DFT (r2SCAN) run on phenacite-type WLi2O4 finished: field gradient Vzz (W) = 7.02 ×10²¹ V/m², field gradient's asymmetry (W) = 0.62
r2SCAN+rVV10 run on K3Bi3MnSe8 (potassium bismuth manganese selenide) (R-3m) finished: field gradient Vzz (K) = -1.99 ×10²¹ V/m², field gradient's asymmetry (K) = 0.40, quadrupole coupling size (K) = 2.91 MHz, highest NQR line (K) = 1.49 MHz, field gradient Vzz (Bi) = 4.75 ×10²¹ V/m², field gradient's asymmetry (Bi) = 0.23
DFT (r2SCAN) run on intermetallic CaLa5Mg6 (Cmmm) finished: field gradient Vzz (Ca) = -0.38 ×10²¹ V/m², field gradient's asymmetry (Ca) = 0.75, quadrupole coupling size (Ca) = 0.377 MHz, highest NQR line (Ca) = 0.076 MHz
DFT (r2SCAN) run on LaPd3Al2 (Cmcm) finished: field gradient Vzz (La) = 5.49 ×10²¹ V/m², field gradient's asymmetry (La) = 0.76, quadrupole coupling size (La) = 27.4 MHz, highest NQR line (La) = 5.50 MHz, field gradient Vzz (Al) = 0.89 ×10²¹ V/m², field gradient's asymmetry (Al) = 0.92